monoclinic ZrO2 in P21/c, vacancy of O next to interstitial H by DFT-HSE06 (remark: the atom fills the vacancy) -> metastable ε(+2/+1) − Ev 1.25 eV, metastable Ec − ε(+2/+1) 3.95 eV